Simulation summary

Calculations on W3MoO12 (space group Pmmm) (-1.6% biaxial strain in the (010) plane) with r²SCAN+rVV10 (remark: doubtful) yield a conduction-band effective mass of 0.24 m_e.
With HSE06, we obtain for Hf2Ir2BiSb (space group Pm) a theoretical band gap Eg of 0.80 eV.
With HSE06 + SOC, we obtain for Cd0.0625Zn0.9375O/ZnO on GaN(0001) (remark: this method failed a lab check: barrier for holes) an Ev(first layer) - Ev(second layer) of 0.0235 eV.
With r²SCAN+rVV10, we obtain for K2CaCu2Br6 (space group C2/m) an E_above_hull of 68 meV per atom, an E_coh of 3.35 eV per atom and a density ρ of 3.60 g cm⁻³.
With r²SCAN with HSE06 band edges, we obtain for the N_O defect in monoclinic LaTaO4 (Wyckoff position 4e (0.33, 0.67, 0.95), at the chemical potential limit most favorable to the defect) a formation energy (EF = Eg/2) of 1.42 eV.
Calculations on Si2TeSe (space group R-3m) with HSE06 yield a theoretical band gap Eg of 0.00 eV.
With r²SCAN+rVV10, we obtain for Cs4La3PuTe8 (space group R-3m) a conduction-band effective mass of 12.00 m_e.
With r²SCAN+rVV10, we obtain for C2H4N4O (space group P21/c) a N 2p electron count per atom (filled states) of 3.3 and an occupied N 2p band center relative to the valence band maximum of -4.71 eV.
With PBEsol+DMFT, we obtain for FeIr4ZnGa2 (space group P4/mmm) a theoretical band gap Eg of 0.00 eV.
With r2SCAN, we obtain for Mg8ZnN6 (space group P63/mcm) a conduction-band effective mass of 0.20 m_e.
Calculations on Ta3Au2 (space group I4/mmm) with r2SCAN yield an average Ta Bader charge of 0.57 e and an average Au Bader charge of -0.86 e.
With r2SCAN, we obtain for Mg6AgZn5 (space group Cmmm) a plasma energy ħω_p of 7.51 eV, a √⟨v_F²⟩ of 11.4 ×10⁵ m/s, a ρ0λ product of 10.5 ×10⁻¹⁶ Ω m², a smallest intraband plasma frequency of 7.23 eV, a Drude plasma energy (maximum over directions) of 7.66 eV and a figure of merit ρλ along the optimal transport axis of 9.94 ×10⁻¹⁶ Ω m².